Compound	Theory	Remark	Frozen-ion A/C of the interface [m²/F]	Frozen-ion interfacial contribution to the equivalent oxide thickness [Å]
Zr<sub>3</sub>GeO<sub>8</sub>(101)/titanium aluminide (101) stack	r2SCAN+rVV10	carriers leaked into the film; an idealized interface; this method failed its lab check	-3.7	-1.3
Pbca HfO2(010) on Fm-3m Cu(100)	r2SCAN+rVV10	an idealized interface; this method failed its lab check	-0.4	-0.2
Pca21 ZrO2(100) on Im-3m W(100)	r2SCAN+rVV10	an idealized interface; this method failed its lab check	-1.7	-0.6
calcium zirconate (100)/iridium(100) stack	r2SCAN+rVV10	an idealized interface; this method failed its lab check	-1.0	-0.4